PET-OMat-S (machine-learned potential) run on Sr₂HfTiO₆ (P4/mmm) finished: volume of the conventional unit cell (10 atoms) = 132.7 Å³
PET-OMAD-S (machine-learned potential) run on Cd₂SeTe (Pmm2) finished: volume of the conventional unit cell = 373.1 Å³, number of formula units Z = 3, volume per atom = 31.09 Å³
r2SCAN+rVV10 run on CrNb₂CN₂ (Immm) finished: volume of the conventional unit cell = 124.0 Å³, number of formula units Z = 2
r2SCAN run on MnTi₇O₁₆ (Pmm2) finished: volume of the conventional unit cell (Z = 1) = 270.0 Å³
r2SCAN run on Pt7Pd (Fm-3m) finished: volume of the conventional unit cell = 488.4 Å³, number of formula units Z = 4
MACE-MPA-0 (machine-learned potential) run on hafnium titanate (HfTiO₄) (I4̄m2) finished: volume of the conventional unit cell = 156.2 Å³, number of atoms in the cell = 12, volume per atom = 13.01 Å³
CHGNet 0.3.0 (machine-learned potential) run on Bi₂RuFeO₆ (R3) finished: volume of the conventional unit cell (hexagonal axes) = 392.2 Å³, number of atoms in the cell = 30, volume per atom = 13.07 Å³
PBEsol run on HfZnIn2 (P4/mmm) finished: volume of the conventional unit cell (4 atoms) = 77.21 Å³
r2SCAN run on Zn₂SeTe (I4̄2d) finished: volume of the conventional unit cell = 404.5 Å³, number of formula units Z = 4
r2SCAN run on SrCa3Y2Hf8Cu3Te6 (I4/mmm) finished: volume of the conventional unit cell = 2358 Å³, number of atoms in the cell = 92
PBEsol run on Ta2MoWN4 (Amm2) finished: volume of the conventional unit cell = 164.8 Å³, number of atoms in the cell = 16
r2SCAN run on Hf₃Ti₄ (P6₃/m) finished: volume of the conventional unit cell = 272.7 Å³, number of atoms in the cell = 14
CHGNet 0.3.0 (machine-learned potential) run on CoNiF₄ (Cmmm) finished: volume of the conventional unit cell (12 atoms) = 142.2 Å³, volume per atom = 11.85 Å³
PET-OMat-S (machine-learned potential) run on MgCu2Zn4 (I4/mmm) finished: volume of the conventional unit cell (Z = 2) = 207.1 Å³
PET-OMat-S+D3(BJ) (machine-learned potential) run on In₄GaPSb₄ (Cm) finished: volume of the conventional unit cell = 633.2 Å³, number of formula units Z = 2
r2SCAN run on Y₅Ir₂ (C2/c) finished: volume of the conventional unit cell = 739.1 Å³, number of formula units Z = 4
MACE-MPA-0 (machine-learned potential) run on TaNbSe₅ (Pmm2) finished: volume of the conventional unit cell = 376.2 Å³, number of formula units Z = 2
HSE06 run on Co₈B₃C (P422) (remark: doubtful: it relaxed to a cell whose proportions differ from the given one's by over 8%) finished: volume of the conventional unit cell = 108.4 Å³, number of formula units Z = 1
PBE run on PbRuSe₄ (Cmmm) finished: volume of the conventional unit cell (Z = 2) = 323.0 Å³, volume per atom = 26.92 Å³
PBEsol run on IrPdSi2 (P4/mmm) finished: volume of the conventional unit cell = 53.83 Å³, number of formula units Z = 1, volume per atom = 13.46 Å³
PBE run on HfGeZr2O8 (P-42m) finished: volume of the conventional unit cell (Z = 1) = 131.7 Å³
r2SCAN+rVV10 run on Sn₃SbTe₂ (Immm) finished: volume of the conventional unit cell (12 atoms) = 363.2 Å³, volume per atom = 30.27 Å³
PBE run on Mn₄CoGeC₂ (Fmm2) finished: volume of the conventional unit cell = 622.7 Å³, number of atoms in the cell = 64, volume per atom = 9.730 Å³
HSE06 run on LuAP (LuAlO₃) (C2/c) finished: volume of the conventional unit cell = 492.0 Å³, number of atoms in the cell = 40, volume per atom = 12.30 Å³
PET-MAD-S 1.6 (machine-learned potential) run on indium monoselenide (InSe) (P6₃/mmc) finished: volume of the conventional unit cell (Z = 2) = 102.0 Å³
HSE06 run on K₃ReO₅ (P3₁21) finished: volume of the conventional unit cell = 477.9 Å³, number of formula units Z = 3
r2SCAN run on CaMg2Bi2 (P-3m1) finished: volume of the conventional unit cell (5 atoms) = 150.4 Å³
r2SCAN+rVV10 run on Hg₄SiSe₆ (Cc) finished: volume of the conventional unit cell (44 atoms) = 1157 Å³
r2SCAN run on europium(II) sulfate (EuSO₄) (P2₁/c) finished: volume of the conventional unit cell (Z = 4) = 318.0 Å³
r2SCAN+D4 run on Er₂AsCl₂ (P3̄m1) finished: volume of the conventional unit cell = 125.2 Å³, number of formula units Z = 1, volume per atom = 25.03 Å³
RPBE run on SiSn (Cm) finished: volume of the conventional unit cell = 342.3 Å³, number of atoms in the cell = 12, volume per atom = 28.52 Å³
r2SCAN run on Nb₃C (P2₁/m) finished: volume of the conventional unit cell = 1209 Å³, number of formula units Z = 20